When Rb2U3OsO12 [C2/m] is calculated with r²SCAN, the E_above_hull is 38 meV atom⁻¹, the cohesive energy per atom is 6.07 eV/atom, the mass density is 6.46 g cm⁻³ and the formation enthalpy with spin-orbit coupling is -2.774 eV/atom.

When PSF3 [P21/c] is calculated with r2SCAN+rVV10, the E_above_hull is 6 meV atom⁻¹, the cohesive energy per atom is 3.98 eV/atom and the mass density is 2.20 g cm⁻³.

When BaZnMnF7 [P21/c] is calculated with r2SCAN+U, the E_above_hull is 7 meV atom⁻¹ and the mass density is 4.89 g cm⁻³.

We ran r2SCAN+rVV10 on PbAl2Te4 [P4/nbm] and found that its E_above_hull is 15 meV atom⁻¹, its cohesive energy per atom is 3.46 eV/atom, its mass density is 5.72 g cm⁻³ and its formation enthalpy with spin-orbit coupling is -0.472 eV/atom.

We ran r2SCAN+rVV10 on C6H6BrCuNO4 [P21/c] and found that its E_above_hull is 271 meV atom⁻¹, its cohesive energy per atom is 4.73 eV/atom and its mass density is 2.41 g cm⁻³.

When Na6FeS4 [P63mc] is calculated with r²SCAN, the E_above_hull is 25 meV atom⁻¹, the cohesive energy per atom is 3.24 eV/atom and the mass density is 2.27 g cm⁻³.

We ran r2SCAN+rVV10 on Fr4TiSe4 [I-42m] and found that its E_above_hull is 0.0 meV atom⁻¹, its mass density is 5.48 g cm⁻³ and its formation enthalpy with spin-orbit coupling is -1.422 eV/atom.

When C2H2N6 [P21/c] is calculated with r2SCAN+rVV10, the E_above_hull is 412 meV atom⁻¹, the cohesive energy per atom is 4.61 eV/atom and the mass density is 1.95 g cm⁻³.